We ran r2SCAN meta-GGA on hexagonal Ni12Tb2P7 (P-6, hexagonal) and found that its orbital-resolved DOS at EF for Tb 5d (eV⁻¹ per Tb atom) is 0.40, its orbital-resolved DOS at EF for Ni 3d (eV⁻¹ per Ni atom) is 0.54 and its orbital-resolved DOS at EF for P 3p (eV⁻¹ per P atom) is 0.27. When NiAs-type aluminium arsenide is calculated with r2SCAN meta-GGA, the orbital-resolved DOS at EF for Al 3p (eV⁻¹ per Al atom) is 0.035, the orbital-resolved DOS at EF for As 4s (eV⁻¹ per As atom) is 0.001 and the orbital-resolved DOS at EF for As 4p (eV⁻¹ per As atom) is 0.19. We ran r2SCAN meta-GGA on monoclinic AlCuAu2 (Cm, monoclinic) and found that its orbital-resolved DOS at EF for Au 5d (eV⁻¹ per Au atom) is 0.069, its orbital-resolved DOS at EF for Cu 3d (eV⁻¹ per Cu atom) is 0.091 and its orbital-resolved DOS at EF for Al 3p (eV⁻¹ per Al atom) is 0.30. When orthorhombic Pt2FeHf6 (Amm2, orthorhombic) is calculated with r2SCAN meta-GGA, the orbital-resolved DOS at EF for Hf 5d (eV⁻¹ per Hf atom) is 0.91, the orbital-resolved DOS at EF for Fe 3d (eV⁻¹ per Fe atom) is 0.49 and the orbital-resolved DOS at EF for Pt 5d (eV⁻¹ per Pt atom) is 0.20.